When strontium tin lead oxide (Sr₈SnPbO₁₂) (No. 148) is calculated with MACE-MPA-0 (machine-learned potential), the conventional cell volume (hexagonal axes) is 1076 Å³ and the number of formula units Z is 3.
We ran DFT (r2SCAN) on SrSiTeO6 (P312) and found that its conventional cell volume is 115.6 Å³ and its number of formula units Z is 1.
We ran DFT (r2SCAN) on sodium calcium ruthenium oxide (NaCa₃RuO₆) (No. 167) and found that its conventional cell volume (hexagonal axes, Z = 6) is 817.7 Å³.
When Ag₄GaAl₇ intermetallic (No. 160) is calculated with MACE-MPA-0 (machine-learned potential), the conventional cell volume (hexagonal axes) is 691.5 Å³ and the number of formula units Z is 3.
We ran r2SCAN+rVV10 on Rb₂SnTeSe₂ (No. 2) and found that its conventional cell volume (Z = 2) is 455.6 Å³.
When NbP (I41md) is calculated with DFT (LDA), the conventional cell volume is 124.1 Å³, the number of atoms in the cell is 8 and the volume per atom is 15.51 Å³.
We ran r2SCAN+U on magnesium nickel oxide (MgNiO₂) (No. 166) and found that its conventional cell volume (hexagonal axes) is 110.5 Å³ and its number of formula units Z is 3.
When yttrium copper arsenide (Y₃Cu₄As₄) (No. 71) is calculated with PET-OMat-S (machine-learned potential), the conventional cell volume (Z = 2) is 407.7 Å³.
We ran MACE-MPA-0 (machine-learned potential) on manganese iron rhodium silicide (Mn₄Fe₇RhSi₄) (No. 215) and found that its conventional cell volume (16 atoms) is 179.5 Å³.
We ran DFT (r2SCAN) on BaIn₆Sn₂ intermetallic (No. 123) and found that its conventional cell volume (Z = 1) is 266.1 Å³ and its volume per atom is 29.57 Å³.
We ran MACE-MPA-0 (machine-learned potential) on ordered Hg₀.₅Zn₀.₅Se (No. 33) and found that its conventional cell volume is 432.6 Å³ and its number of atoms in the cell is 16.
When Co₂NiRu₅ intermetallic (No. 139) is calculated with DFT (r2SCAN), the conventional cell volume is 200.3 Å³, the number of atoms in the cell is 16 and the volume per atom is 12.52 Å³.
We ran SevenNet-0 (machine-learned potential) on Hg₂ZnSTe₂ (No. 44) and found that its conventional cell volume (12 atoms) is 370.2 Å³.
We ran DFT (r2SCAN) on gurimite (Ba₃V₂O₈) and found that its conventional cell volume (hexagonal axes, 39 atoms) is 619.7 Å³.
We ran PET-OMat-S (machine-learned potential) on Sr2Mg3CdSb2Bi2 (Cm) and found that its conventional cell volume is 637.7 Å³ and its number of atoms in the cell is 20.
When RbAg₂Au₃ intermetallic (No. 191) is calculated with DFT (r2SCAN), the conventional cell volume is 131.5 Å³ and the number of atoms in the cell is 6.